{"formula": "ZnPt3O6", "sg": "No. 65", "xc": "r2SCAN meta-GGA", "u_rms(Zn) along a at 298 K [Å]": 0.109, "rms vibrational amplitude of Zn in the b direction at 298 K [Å]": 0.083, "Zn c-axis RMS displacement at 298 K [Å]": 0.077, "u_rms(Pt) along a at 298 K [Å]": 0.048, "rms vibrational amplitude of Pt in the b direction at 298 K [Å]": 0.051, "Pt c-axis RMS displacement at 298 K [Å]": 0.053}
{"formula": "interface between La0.7Zn0.3O1.35 and 4H-SiC", "xc": "r²SCAN with hybrid band edges", "remark": "a learned potential made the glass", "valence band discontinuity ΔE_v (positive if higher in 4H-SiC) [eV]": 1.798}
{"formula": "BaAu6Sn2", "sg": "No. 123", "xc": "r2SCAN meta-GGA", "Re ε_r at 633 nm wavelength": -2.1, "imaginary dielectric function ε_2(633 nm)": 29}
{"formula": "AgPt2O6", "sg": "No. 162", "xc": "r2SCAN meta-GGA", "product of resistivity and electron mean free path along the least favourable axis [×10⁻¹⁶ Ω m²]": 36.0}
{"formula": "Sr2HgAs2", "sg": "No. 36", "xc": "r²SCAN+rVV10 shifted to the HSE06 gap", "calculated absorption onset energy minus bandgap [eV]": 0.21, "direct absorption edge (α = 10 μm⁻¹) [eV]": 1.82, "direct absorption coefficient at 589 nm [per μm]": 13, "limiting efficiency of a 0.5-micrometre-thick solar cell based on the direct absorption spectrum [%]": 20.4}
{"formula": "HfGeBr6", "sg": "No. 146", "xc": "r²SCAN with the gap of HSE06, with independent particles", "imaginary part of the film's refractive index at 193 nm": 1.36, "thin-film refractive index (n) at λ = 193 nm": 2.01}
{"formula": "Rb(H2Se)(SeH)", "sg": "Cmc21", "xc": "r²SCAN+rVV10 shifted to the HSE06 gap", "refractive index in the long-wavelength limit": 1.88, "electronic dielectric constant": 3.54, "real part of the complex refractive index at 589 nm": 1.95, "optical anisotropy Δn in the long-wavelength limit": 0.037, "birefringence Δn at 589 nm": 0.035, "V_d": 18}
{"formula": "scheelite-type LaAsO4", "case": "O-site vacancy", "xc": "DD-RSH-CAM", "remark": "further charges may be stable", "E(0/2+) - E_VBM [eV]": 3.87, "E_CBM - E(0/2+) [eV]": 4.16}
{"formula": "BaCaSi", "sg": "No. 62", "xc": "r2SCAN meta-GGA", "pressure coefficient of the highest-frequency mode [cm-1/GPa]": 8.3, "mode Grüneisen parameter γ of the highest optical phonon": 1.20, "minimum Grüneisen coefficient of vibrational modes with wavenumbers of at least 50 cm-1": 0.2, "bulk modulus (K) [GPa]": 33}
{"formula": "Ag2HgSnSe2S2", "sg": "No. 5", "xc": "r²SCAN+rVV10", "modulus of rigidity (G) [GPa]": 12, "Young's modulus [GPa]": 33}
{"formula": "Co2AlGe", "sg": "No. 225", "xc": "r²SCAN+DMFT at 600 K with a fixed double counting", "proportion of states on the magnetic ions at the poorer edge of the DMFT band gap, defined as 0 if the gap is absent or set by a broad band [%]": 0.00}
{"formula": "CaB2C2", "sg": "No. 140", "xc": "GW (G₀W₀@r²SCAN)", "calculated smallest direct gap [eV]": 1.62, "Z factor at the valence band edge": 0.75, "Z(CBM)": 0.77}
{"formula": "Rb3Ag3As2", "sg": "No. 166", "xc": "SCAN", "calculated minimum direct energy gap [eV]": 1.624}
{"formula": "TiNF", "sg": "No. 59", "case": "T = 300 K", "xc": "r²SCAN+rVV10", "median mean free path of heat-carrying phonons [nm]": 29, "median speed of heat-carrying phonons [km/s]": 4.3, "median lifetime of heat-carrying phonons [ps]": 6.3}
{"formula": "La6Fe13Sn", "sg": "I4/mcm", "xc": "r2SCAN meta-GGA", "Fermi-level density of states g(E_F) in the presence of SOC [per eV per atom]": 0.78}
{"formula": "Pt2CuZn", "sg": "No. 139", "case": "(100) face, 5.9 Å slab", "xc": "r2SCAN meta-GGA", "DOS within ~0.2 eV of E_F [states/eV per atom]": 0.469}